Calculated properties

Q: What does r2SCAN meta-GGA give for Sc2ZrCo in Pnma?
A: The field gradient Vzz (Sc) is -2.66 ×10²¹ V/m², the field gradient's asymmetry (Sc) is 0.90, the quadrupole coupling size (Sc) is 14.1 MHz, the highest NQR line (Sc) is 2.77 MHz, the field gradient Vzz (Zr) is -4.29 ×10²¹ V/m² and the field gradient's asymmetry (Zr) is 0.44.

Q: What does r2SCAN+rVV10 give for zircon-type TaBO4(100)/tetragonal BaTiO3(110)?
A: The work of separation is 2.10 J/m², the shortest distance across is 2.02 Å and the interface dipole is 2.31 eV.

Q: What does r2SCAN meta-GGA give for Be4SeO7 in P63mc?
A: The density is 3.73 g/cm³, the energy above competing phases is 90 meV/atom and the cohesive energy is 5.25 eV/atom.

Task: estimate the r2SCAN+rVV10 result for C12H10Cl2Cu2N2 in P21/c.
Answer: calculated least direct gap 0.86 eV

Q: What does r2SCAN meta-GGA give for Y3Ga5SiO14 in P3?
A: The electron Frohlich coupling is 2.56, the electron polaron binding is 136 meV, the electron polaron mass is 0.66 m_e and the mean longitudinal polar phonon is 51 meV.

Q: What does r2SCAN+DMFT at 600 K with a fixed double counting give for NbV3Pd8 in Pmmm (double counting: fixed, bands: r2scan, kelvin: 600)?
A: The magnetic ions' share of the states at the poorer edge of the gap by DMFT, taken as 0 if there is no gap or a wide band sets it is 0.00 %.

Q: What does r2SCAN+rVV10 give for La4N2Te2S in C2/m (at 300 K)?
A: The median free path (heat carriers) is 19 nm, the median speed (heat carriers) is 2.0 km/s and the median lifetime (heat carriers) is 11 ps.

Task: estimate the r2SCAN+rVV10 result for P63/mmc SrCuAs(10-12) on I-42d MgGeAs2(110).
Answer: work of separation 1.28 J/m², shortest distance across 2.38 Å and interface dipole -1.37 eV

Task: estimate the HSE06 hybrid DFT result for B substituting for Si in O66.67Hf16.67Si16.67 glass (mean over sites) (remark: this method failed its lab check; a learned potential made the glass).
Answer: transition level above valence band (0/-1) 1.38 eV and transition level below conduction band (0/-1) 4.56 eV

Q: What does r2SCAN meta-GGA give for Ba2Ag3Zn2 in C2/m?
A: The interband ε2 (0.5 eV) is 63, the interband ε2 (0.75 eV) is 42, the interband ε2 (1 eV) is 33, the interband ε2 (1.25 eV) is 27, the interband ε2 (1.5 eV) is 19 and the interband ε2 (2 eV) is 13.

Q: What does r2SCAN+U give for Cr(PO4)(OH) in P-1?
A: The formation energy is -2.04 eV/atom.

Q: What does r2SCAN meta-GGA give for ScMg2Sn3 in Cmmm?
A: The states at the Fermi level is 0.43 per eV per atom.

Task: estimate the r2SCAN+rVV10 with HSE06 band edges result for C on As's site in MgZnSn2As4 in I-4 (in the growth that favours it most).
Answer: formation energy with Fermi level in mid gap 2.71 eV

Task: estimate the r2SCAN meta-GGA result for α-cristobalite-type BeF2.
Answer: shear modulus 23.3 GPa, Young's modulus 38.0 GPa, Poisson ratio -0.18, density 2.23 g/cm³, hydrostatic bulk modulus 8.7 GPa and universal anisotropy index 1.2
In the lab, BeF2 (amorphous) shows a Poisson's ratio of 0.147 (298 K) and a bulk modulus of 19 GPa (adiabatic). In the lab, BeF2 (amorphous, vitreous) shows a density of 2 g/cm³.

Task: estimate the r2SCAN+rVV10 result for FeVTe3 in P21/m.
Answer: magnetic moment 0.00 μB/atom

Task: estimate the GGA-PBEsol result for Zr6CSn in R-3.
Answer: bulk modulus 111 GPa

Task: estimate the HSE06 hybrid DFT result for Tl2PdAs4Se6S2 in C2/m.
Answer: calculated least direct gap 1.75 eV and calculated band gap with spin-orbit coupling 1.58 eV

Task: estimate the r2SCAN meta-GGA result for Ca2Ag4Zn3In in P-4m2.
Answer: electrons per atom (filled shells, In 5p) 2.9 and band centre from the Fermi level (filled shells, In 5p) -2.70 eV

Task: estimate the r2SCAN meta-GGA result for Li2ZrWO6 in R3.
Answer: volume 10.7 Å³/atom

Task: estimate the r2SCAN meta-GGA result for Cu2AuIn in P4/mmm (remark: without LO-TO splitting).
Answer: highest zone-center phonon 186 cm-1

Task: estimate the r2SCAN with HSE06's shift result for (HfO2)0.395(Al2O3)0.13(SiO2)0.249(ZrO2)0.226 glass (remark: a learned potential made the glass).
Answer: calculated Tauc gap 5.618 eV and refractive index at 633 nm 1.878

Q: What does r2SCAN meta-GGA give for FeCo6Pt12 in R-3?
A: The mean Bader charge (Fe) is 0.99 e, the mean Bader charge (Co) is 0.62 e and the mean Bader charge (Pt) is -0.39 e.

Q: What does r2SCAN meta-GGA give for LaSc3Fe in Pm-3m?
A: The states at the Fermi level per eV per atom of its element (La 5d) is 1.44, the states at the Fermi level per eV per atom of its element (La 4f) is 0.14, the states at the Fermi level per eV per atom of its element (Sc 3d) is 0.74 and the states at the Fermi level per eV per atom of its element (Fe 3d) is 0.48.

Task: estimate the r2SCAN meta-GGA result for HoPd2Si in Pnma.
Answer: states at the Fermi level 0.33 per eV per atom